Calculated properties

Crystal  Symmetry  Functional  Remark  Result
hexagonal YRhSn  P-62m  r²SCAN  -  net magnetic moment per formula unit 0.00 μB
tetragonal lithium manganese phosphate  P-42c  PBE+U  another spin order may be lower  magnetic moment 5.00 μB/formula unit